DFT results

| Formula | Space group | Functional | Result |
|---|---|---|---|
| Ca$_3$Pt$_4$Si$_2$ | C2/m | DFT-r2SCAN | unit cell volume (18 atoms) 357.7 Å³ |
| K2Rb2SeSO6 | #156 | SevenNet-0 (machine-learned potential) | unit cell volume 253.9 Å³; number of atoms in the cell 12; volume per atom 21.16 Å³ |